DFT results

ordered IrGe₀.₂₅Si₀.₇₅ in Pm; r²SCAN; real relative permittivity (n² − k²) at 633 nm 10; ε2 at 633 nm 8.1
Ni12Sn3As in P4/mmm; r²SCAN; real relative permittivity (n² − k²) at 633 nm -14; ε2 at 633 nm 21
Ga₃Ru₄Sc₂ in C2/m; r²SCAN; real relative permittivity (n² − k²) at 633 nm 3.5; ε2 at 633 nm 20
GaInRh in P-62m; r²SCAN; real relative permittivity (n² − k²) at 633 nm -8.7; ε2 at 633 nm 18
AlGaY in C2/m; r²SCAN; real relative permittivity (n² − k²) at 633 nm 6.2; ε2 at 633 nm 19
Bi₃SnPt₂ in Pm; r2SCAN+rVV10; real relative permittivity (n² − k²) at 633 nm 1.0; ε2 at 633 nm 30
AgRu₄Ti₅ in P4/mmm; r²SCAN; real relative permittivity (n² − k²) at 633 nm 16; ε2 at 633 nm 29
Zn₂Cu₂Ca in I4/mmm; r²SCAN; real relative permittivity (n² − k²) at 633 nm -21; ε2 at 633 nm 8.9
Ir₃Ba₄O₁₀ in Cmce; r²SCAN; real relative permittivity (n² − k²) at 633 nm 3.0; ε2 at 633 nm 0.37
Sc₆GeAs₃S₂ in C2/m; r²SCAN; real relative permittivity (n² − k²) at 633 nm 7.5; ε2 at 633 nm 10
Ni₄ScP₂ in P4₂/mnm; r²SCAN; real relative permittivity (n² − k²) at 633 nm -4.4; ε2 at 633 nm 12
Au₂Ag₇ in P-31m; r²SCAN; real relative permittivity (n² − k²) at 633 nm -17; ε2 at 633 nm 1.8
Zn₅Pd₄Ta in P4/mmm; r²SCAN; real relative permittivity (n² − k²) at 633 nm -7.6; ε2 at 633 nm 16
MoNbZr in Imma; r²SCAN; real relative permittivity (n² − k²) at 633 nm -1.4; ε2 at 633 nm 39
Ga₄RhRu₃ in Pmmm; r²SCAN; real relative permittivity (n² − k²) at 633 nm 3.7; ε2 at 633 nm 8.3
Ce2CoRu3 in R-3m; r²SCAN; real relative permittivity (n² − k²) at 633 nm -6.7; ε2 at 633 nm 36